Computed values

Compound, Symmetry, Case, Functional, Result
ZrMo2O8, P-3m1, -, G₀W₀@r2SCAN, calculated G0W0 band gap 5.30 eV
Co2Ni7 (10-11) surface, P-31m, a half layer of Ni termination above CoNi2, r²SCAN, outward relaxation of surface Ni atoms relative to the slab center -0.13 Å
CaMgSnAs2, Cmc21, -, r2SCAN+rVV10, normalized first moment of the occupied As 4p projected density of states about the VBM -2.23 eV
ZnTiF6, C2/m, -, PET-MAD-S 1.6 (machine-learned potential), lowest zone-center optical phonon frequency (negative if imaginary) -26.77 1/cm